Computed values

C17Fe5PtO16 in P-1, No. 2 / HSE06+D3 / unit cell volume: 1160 Å³ / number of formula units Z: 2
In4Al4NAs7 in R3m, No. 160 / HISS / unit cell volume (hexagonal axes): 1124 Å³ / number of atoms in the cell: 48 / volume per atom: 23.42 Å³
Y2CoSnO6 in P21/m, No. 11 / r2SCAN+U+rVV10 / unit cell volume (Z = 4): 476.0 Å³
InGa2Ge3 in Ama2, No. 40 / r²SCAN / unit cell volume: 3272 Å³ / number of formula units Z: 24 / volume per atom: 22.72 Å³
Ga2TeSe in P3m1 / r2SCAN+rVV10 / volume of the conventional unit cell (8 atoms): 219.0 Å³
rock-salt YP in Fm-3m / LDA / cell volume V: 171.4 Å³ / number of formula units Z: 4 / volume per atom: 21.42 Å³
ordered Sn0.25Ge0.75 in P-4m2, No. 115 / r2SCAN+rVV10 / unit cell volume: 101.9 Å³ / number of atoms in the cell: 4
RbScO2 in R-3m, No. 166 / r2SCAN+rVV10 / unit cell volume (hexagonal axes, Z = 3): 173.8 Å³ / volume per atom: 14.48 Å³